Simulation summary

| compound | space group | case | theory | remark | energy of formation [eV] |
|---|---|---|---|---|---|
| ordered Sr0.5Ca0.5Ga2 | F-43m | neutral missing Ca atom, 48-atom simulation cell, with respect to the elemental phases | r2SCAN+SOC | doubtful: it includes the strain energy of another functional's geometry | 1.50 |
| La4Mg7Ge6 | C2/m | neutral missing La atom, under La-rich conditions, 4i site with fractional coordinates 0.23, 0, 0.11 | r2SCAN | - | 2.41 |